Calculated properties

DFT-PBEsol gives wurtzite ZnO (P63mc) (-2.4% biaxial strain in the (0001) plane) a lowest zone-center optical phonon frequency (negative if imaginary) of 80.76 cm-1, an isotropic average of the lattice thermal conductivity tensor at 300 K of 44.71 W/mK, a 300 K lattice thermal conductivity (LTC) transverse to the c axis of 40.64 W/mK, a lattice thermal conductivity parallel to c (300 K) of 52.83 W/mK and an isotropic average of the lattice thermal conductivity tensor at 300 K in the absence of isotopic disorder of 50.07 W/mK. When unstrained ZnO (P63mc) is measured, the thermal conductivity is 54 W/(m K) (single crystal, along c, 300 K). When unstrained ZnO (hexagonal, P63mc) is measured, the thermal conductivity is 54 W/(m K) (300 K, mean over crystal axes). When unstrained ZnO (wurtzite, P63mc) is measured, the thermal conductivity is 60 W/(m K) (in the basal plane).